Calculated properties

Task: estimate the HSE06 hybrid DFT result for TlYS2 (R-3m).
Answer: net magnetic moment μ 0.00 μB/atom

Q: What does r2SCAN+rVV10 give for defect chalcopyrite cadmium thioaluminate?
A: The net magnetic moment μ is 0.00 μB/atom.

Q: What does r2SCAN+U give for Ba2MnScO5 (Pbam)?
A: The net magnetic moment μ is 0.00 μB/atom.

Experimentally, Ho0.5Pr0.5Al2 (alloy) has a saturation moment per atom of 1.13 μB (4.2 K).
Task: estimate the r2SCAN meta-GGA result for PrHoAl4 (F-43m) (remark: 4f moments left out).
Answer: net magnetic moment μ 0.00 μB/atom

Task: estimate the r2SCAN+rVV10 result for SrMn4As2Te2 (I4/mmm).
Answer: net magnetic moment μ 0.00 μB/atom

Q: What does vdW-DF-cx give for As2Te2S (R-3m)?
A: The net magnetic moment μ is 0.00 μB/atom.

Task: estimate the r2SCAN meta-GGA result for Ca2Pt (Pnma).
Answer: net magnetic moment μ 0.00 μB/atom

Q: What does r2SCAN+U give for Rb3V2F9 (R3m)?
A: The net magnetic moment μ is 0.00 μB/atom.

Q: What does r2SCAN meta-GGA give for NbVNi (R-3m) (remark: the magnetic order is undecided)?
A: The net magnetic moment μ is 0.18 μB/atom.

Task: estimate the PBE+U result for Li2V3WO8 (C2/c).
Answer: net magnetic moment μ 0.07 μB/atom

Q: What does DFT (PBE) give for EuGe (Pnma)?
A: The net magnetic moment μ is 3.56 μB/atom.

Q: What does r2SCAN+U give for BaPbCo2O6 (P312)?
A: The net magnetic moment μ is 0.00 μB/atom.

Q: What does DFT (PBEsol) give for niobium dioxyfluoride (NbO2F) (P-6m2)?
A: The net magnetic moment μ is 0.00 μB/atom.

Task: estimate the HSE06+D3 result for CaZn2P2 (P-3m1).
Answer: net magnetic moment μ 0.00 μB/atom

Task: estimate the r2SCAN meta-GGA result for Li2SnGe2O7 (C2/c).
Answer: net magnetic moment μ 0.00 μB/atom

Q: What does r2SCAN+U give for Cs3Co2Fe2O8 (P2)?
A: The net magnetic moment μ is 0.07 μB/atom.

Q: What does r2SCAN+rVV10 give for Na3NbO4 (C2)?
A: The net magnetic moment μ is 0.00 μB/atom.

Q: What does r2SCAN+rVV10 give for zinc cyanamide (ZnCN2) (R-3m)?
A: The net magnetic moment μ is 0.00 μB/atom.

Task: estimate the DFT (PBE) result for LaGa2 (P6/mmm).
Answer: net magnetic moment μ 0.00 μB/atom

Q: What does PBE+U give for Mn3Fe4CdO12 (C2/m)?
A: The net magnetic moment μ is 0.19 μB/atom.

Q: What does r2SCAN meta-GGA give for Sc2RuPt (Fm-3m)?
A: The net magnetic moment μ is 0.00 μB/atom.

Q: What does r2SCAN+rVV10 give for CsPbBrCl2 perovskite (P4/mmm)?
A: The net magnetic moment μ is 0.00 μB/atom.

As measured, UPtGa (P-62m) has a saturation moment per atom of 0.4 μB (Fe2P type, polycrystal, 4.2 K, spontaneous moment).
Task: estimate the r2SCAN meta-GGA result for UPtGa (P-62m).
Answer: net magnetic moment μ 0.00 μB/atom

Task: estimate the r2SCAN+U+rVV10 result for CrV2F6 (P2_1/c).
Answer: net magnetic moment μ 0.00 μB/atom

Task: estimate the r2SCAN meta-GGA result for AgMg2InTe4 (I-4).
Answer: net magnetic moment μ 0.00 μB/atom

Q: What does r2SCAN meta-GGA give for Co2CuGa2Ge (Cmmm)?
A: The net magnetic moment μ is 0.00 μB/atom.

Task: estimate the rev-vdW-DF2 result for CsSb4O6I (P6/mmm).
Answer: net magnetic moment μ 0.00 μB/atom

Task: estimate the r2SCAN+rVV10 result for InGaS3 (R3m).
Answer: net magnetic moment μ 0.00 μB/atom

Q: What does r2SCAN+rVV10 give for Cs3FeCl5 (Cmcm) (remark: the magnetic order is undecided)?
A: The net magnetic moment μ is 0.44 μB/atom.

Q: What does r2SCAN meta-GGA give for cobalt monoboride (CoB) (Cmcm)?
A: The net magnetic moment μ is 0.00 μB/atom.

Q: What does DFT (PBE) give for BeH(BH4) (Cc)?
A: The net magnetic moment μ is 0.00 μB/atom.

Q: What does r2SCAN+rVV10 give for Rb3(OH)3·2H2O (P1)?
A: The net magnetic moment μ is 0.00 μB/atom.